{"compound": "CoGdH6", "space_group": "#166", "method": "DFT-r2SCAN", "formation energy from the elements [eV per atom]": -0.40}
{"compound": "RhCs2OCl5", "space_group": "#63", "method": "r2SCAN+rVV10", "bulk modulus [GPa]": 19}